Simulation summary

* MgPdAgAu (space group F-43m, No. 216): r2SCAN meta-GGA unit-cell volume 266.1 Å³, number of atoms in the cell 16
* rock salt CdS: r2SCAN meta-GGA unit-cell volume (8 atoms) 162.7 Å³, volume per atom 20.34 Å³
* Sc2Co4NiZn3 (space group R-3m): r2SCAN meta-GGA unit-cell volume (hexagonal axes, 30 atoms) 396.3 Å³
* Nb4S5Se3 (space group P3m1, No. 156): HSE06+D3(BJ) unit-cell volume 229.7 Å³, number of atoms in the cell 12
* CrRu4Ga2Al (space group I4mm): r2SCAN meta-GGA unit-cell volume (16 atoms) 214.1 Å³
* Au3PdSn4 (space group P2/m, No. 10): PET-OMat-S (machine-learned potential) unit-cell volume (8 atoms) 184.4 Å³, volume per atom 23.05 Å³
* Zn4S3O (space group Cm, No. 8): PBE+D3(BJ) unit-cell volume 279.3 Å³, number of formula units Z 2
* BaCuSeF (space group P4/nmm, No. 129): revPBE unit-cell volume 172.7 Å³, number of formula units Z 2
* MgCdZn2Te4 (space group I-4m2, No. 119): r2SCAN meta-GGA unit-cell volume 408.8 Å³, number of formula units Z 2
* KReF6 (space group R-3m, No. 166): DFT (PBEsol) unit-cell volume (hexagonal axes, Z = 3) 371.7 Å³, volume per atom 15.49 Å³
* Li2ZrS3 (space group C2/m, No. 12): r2SCAN meta-GGA unit-cell volume (Z = 4) 432.7 Å³
* EuMnCoP2 (space group I-4m2): r2SCAN meta-GGA (remark: doubtful: it relaxed to a cell whose proportions differ from the given one's by over 8%) unit-cell volume 167.1 Å³, number of atoms in the cell 10
* VOCl (space group Pmmn, No. 59): r2SCAN meta-GGA unit-cell volume 101.6 Å³, number of atoms in the cell 6, volume per atom 16.94 Å³
* Sc3Pd4Al4 (space group Immm, No. 71): r2SCAN meta-GGA unit-cell volume (Z = 2) 383.9 Å³
* NaAuO (space group Cmme): DFT (PBEsol) unit-cell volume 221.8 Å³, number of atoms in the cell 12, volume per atom 18.48 Å³
* KCoSe2 (space group C2/c, No. 15): MACE-MPA-0 (machine-learned potential) (remark: not the ground state) unit-cell volume 425.8 Å³, number of atoms in the cell 16, volume per atom 26.61 Å³
* MgGeN2 (space group P3m1): PET-MAD-S 1.6 (machine-learned potential) unit-cell volume (4 atoms) 47.82 Å³
* V2GeN (space group P6_3/mmc, No. 194): r2SCAN meta-GGA unit-cell volume 92.57 Å³, number of formula units Z 2
* SrCaSn (space group F-43m, No. 216): HSE06 hybrid DFT unit-cell volume (12 atoms) 474.5 Å³
* InAl2P3 (space group Immm, No. 71): GFN1-xTB (tight binding) unit-cell volume (Z = 2) 220.2 Å³
* Nb2PtAl3 (space group P6_3/mmc, No. 194): OFR2 unit-cell volume 184.8 Å³, number of atoms in the cell 12
* Cd2Hg3S5 (space group R3m, No. 160): Stillinger-Weber (force field) unit-cell volume (hexagonal axes, 30 atoms) 750.4 Å³
* Hg3O2 (space group P-1, No. 2): DFT (PBEsol) unit-cell volume (5 atoms) 89.45 Å³
* Ga2Te5 (space group I4/m, No. 87): PET-OMat-S (machine-learned potential) unit-cell volume (14 atoms) 475.2 Å³